cubic Lu2O3: theory against experiment

### Debye temperature
| source | value | notes |
|---|---|---|
| expt. | 376.1 K | Mn2O3 type, polycrystal, 293 K, from elastic constants, 96% dense |
| DFT (r2SCAN) | 388 K | calculated |

### Grüneisen parameter at 300 K
| source | value | notes |
|---|---|---|
| expt. | 1.062 | Mn2O3 type, polycrystal, 293 K, 96% dense |
| DFT (r2SCAN) | 1.24 | calculated |

### Lattice thermal conductivity at 300 K
| source | value | notes |
|---|---|---|
| expt. | 12.6 W/(m K) | thermal conductivity, single crystal, undoped |
| expt. | 12.5 W/(m K) | thermal conductivity, cubic |
| expt. | 12.2 W/(m K) | thermal conductivity, bixbyite, 298 K, undoped |
| DFT (r2SCAN) | 14 W/(m K) | calculated |
| Boltzmann equation in r²SCAN | 13.79 W/(m K) | calculated |
| Boltzmann equation in PET-MAD, on a structure that the potential relaxed and DFT didn't, by the Boltzmann equation in a learned potential | 10.53 W/(m K) | calculated |

### Static dielectric constant
| source | value | notes |
|---|---|---|
| expt. | 12.5 | polycrystal, 298 K |
| expt. | 12.9 | polycrystal, 298 K |
| DFT (r2SCAN) | 12.6 | calculated |
| r²SCANh | 12.1 | calculated |

### Density
| source | value | notes |
|---|---|---|
| expt. | 9.42 g/cm³ | cubic, 293 K |
| expt. | 9.41 g/cm³ | cubic, 298 K |
| expt. | 9.4 g/cm³ | powder |
| expt. | 9.423 g/cm³ | cubic, theoretical density |
| SCAN | 9.52 g/cm³ | calculated |
| hybrid DFT (HSE06) | 9.42 g/cm³ | calculated |
| r²SCANh | 9.52 g/cm³ | calculated |
| r²SCAN+rVV10 | 9.6 g/cm³ | calculated |
| DFT (r2SCAN) | 9.51 g/cm³ | calculated |
| DFT-PBE | 9.213 g/cm³ | calculated |
| DFT-PBEsol | 9.632 g/cm³ | calculated |

### Heat capacity at 300 K
| source | value | notes |
|---|---|---|
| expt. | 101.8 J/(mol K) | heat capacity, 298.15 K |
| DFT (r2SCAN) | 102 J/(K mol Lu2O3) | calculated |